First-principles data

Q: What does hybrid DFT (HSE06) give for a (100)-oriented surface of Fe-Co compound FeCo3 (I4/mmm, tetragonal) (8.7 Å film)?
A: The WF is 4.07 eV.